Computed values

According to Meep, on r2SCAN+U with the gap of HSE06, Mo2V2O11 (space group C2/m) has a wire-grid PER at 248 nm of 47.4 dB and a transmission of the wire grid at 248 nm of 41 %.
At the r2SCAN level, Zn2CaRb3F9 (space group P-3m1) shows a conduction-band effective mass parallel to the ab plane of 0.50 m₀ and a c-axis electron effective mass of 0.58 m₀.
At the HISS level, ordered Zr0.5Ti0.5Zn5 (space group C2/m) shows a calculated E_g of 0.00 eV.
According to r2SCAN+rVV10 with HSE06 band edges, a P dopant on a Se site in PbSe2 (space group Pa-3) (defect formation energy minimized over growth conditions) (remark: further charges may be stable) has a formation energy at the VBM for charge state -3 of 1.59 eV.
According to r2SCAN+rVV10, BiPt4Ba2Sb3 (space group P-4m2) has a ρλ figure of merit along the worst transport axis of 61.4 ×10⁻¹⁶ Ω m².
At the r2SCAN+rVV10 level, C12H12BiCl3N2 (space group P-1) shows a principal component of the electric field gradient at the bismuth site of 9.92 ×10²¹ V/m², an EFG asymmetry parameter η at the Bi site of 0.61, a Bi quadrupolar coupling constant C_Q (absolute value) of 101 MHz and a Bi NQR frequency ν_NQR (highest line) of 16.4 MHz.
At the PBEsol level, RuNiSn4 (space group R-3m) shows a frequency of the lowest Γ-point optical mode (negative values denote imaginary frequencies) of 69.24 1/cm.
According to r2SCAN with HSE06 band edges, N on the O site in K-phase YSiO2N (space group C2/c) (8f site at (0.16, 0.48, 0.7)) (remark: By its imaginary polar vibration the perfect crystal would distort at 0 K, and these numbers are for the undistorted form) has a (+/0) level relative to the valence band maximum of 1.14 eV, a (+/0) level's depth below the conduction band minimum of 4.63 eV, a (0/-) level relative to the valence band maximum of 1.45 eV and a (0/-) level's depth below the conduction band minimum of 4.32 eV.